DFT results

r2SCAN run on Rb3LiPtO4 (C2/c, monoclinic) finished: cohesive energy with SOC = 3.63 eV/atom
PBEsol run on KInC2O6 (R-3, rhombohedral) finished: static dielectric constant κ = 7.3
r2SCAN run on Zr2Hf3Ir (R-3m), on the lattice of Zr2Ti3Ir finished: basal-plane ρ_e-ph at 300 K = 42.53 μΩ cm, ρ_ph(300 K) along c = 27.91 μΩ cm, λ_e-ph = 0.415, electron mean free path at 300 K = 4.684 nm
r2SCAN+rVV10 run on C12H13NO4 (P-1) finished: conduction-band effective mass = 2.50 m_0
HSE06 run on Mg2NiWO6 (R3, rhombohedral) finished: calculated minimum direct energy gap = 4.19 eV, calculated E_g^SOC = 4.02 eV
HSE06 run on Ba2HfO4 (I4/mmm, tetragonal), Ba on the Hf site finished: transition level (0/2-) above E_v = 1.73 eV, transition level (0/2-) below E_c = 3.13 eV
r2SCAN run on K14Cd9Tl21 (P-62m, hexagonal) finished: average volume of potassium atoms by Bader partitioning = 26.0 Å^3, average volume of cadmium atoms by Bader partitioning = 26.2 Å^3, average volume of thallium atoms by Bader partitioning = 43.0 Å^3
PBEsol run on TiNb2Mo (F-43m, cubic), (110) face, 4.5 Å thick layer finished: E_surf = 2.35 J/m²
r2SCAN+rVV10 with HSE06 band edges run on monolayer HfSeS stacked on monolayer SnS finished: barrier height for electrons going from SnS to HfSeS = -1.54 eV
r2SCAN+rVV10 run on TlGdZnS3 (Cmcm, orthorhombic) finished: energy above hull (E_hull) = 51 meV per atom, cohesive energy of the solid = 4.33 eV/atom, calculated density = 5.92 g/cm3, ΔE_f with SOC = -1.374 eV/atom
r2SCAN+rVV10 run on hexagonal Co(10-11)/V5Si3(100) interface finished: work per unit area to separate the interface into two free surfaces = 4.76 J/m², shortest interatomic distance across the interface = 2.24 Å, contact potential difference (CPD) = 1.12 eV
DD-RSH-CAM run on HgCdO2 (R-3m, rhombohedral), Hg on the Cd site finished: donor level (+/0) above E_v = 0.83 eV, donor level (+/0) below E_c = 2.02 eV